Computed values

| Formula | Symmetry | System | Theory | Formation energy with Fermi level in mid gap [eV] |
|---|---|---|---|---|
| tetragonal K2UO4 | I4/mmm, no. 139 | H(i) center, in the growth that favours it most | r²SCAN with HSE06 band edges | 0.43 |